Calculations on tetragonal ZnGaAlTe$_{4}$ (I$\bar{4}$) with r2SCAN + SOC yield a conductivity-to-relaxation-time ratio (undoped, a direction, 600 K) of 1.8e-05 ×10¹⁸ per Ω m s, a conductivity-to-relaxation-time ratio (undoped, a direction, 900 K) of 0.0021 ×10¹⁸ per Ω m s, a ratio of c-axis electrical conductivity to relaxation time at 600 K without doping of 1.6e-05 ×10¹⁸ per Ω m s and a ratio of c-axis electrical conductivity to relaxation time at 900 K without doping of 0.0019 ×10¹⁸ per Ω m s.
With HSE06 + SOC, we obtain for orthorhombic inverse perovskite Ca$_{3}$GeO (Pnma) a conductivity-to-relaxation-time ratio (undoped, a direction, 300 K) of 4.2e-06 ×10¹⁸ per Ω m s, a conductivity-to-relaxation-time ratio (undoped, a direction, 600 K) of 0.0075 ×10¹⁸ per Ω m s, a conductivity-to-relaxation-time ratio (undoped, a direction, 900 K) of 0.12 ×10¹⁸ per Ω m s and an intrinsic σ/τ along b at 900 K of 0.12 ×10¹⁸ per Ω m s.
With HSE06 + SOC, we obtain for rhombohedral SbSiSe$_{3}$ (R$\bar{3}$) an undoped conductivity σ divided by scattering time τ at 600 K of 0.00067 ×10¹⁸ per Ω m s and an undoped conductivity σ divided by scattering time τ at 900 K of 0.021 ×10¹⁸ per Ω m s.
With HSE06 + SOC, we obtain for monoclinic LaAs$_{2}$P (Pm) an undoped conductivity σ divided by scattering time τ at 300 K of 1.7 ×10¹⁸ per Ω m s, an undoped conductivity σ divided by scattering time τ at 600 K of 4.9 ×10¹⁸ per Ω m s and an undoped conductivity σ divided by scattering time τ at 900 K of 9.6 ×10¹⁸ per Ω m s.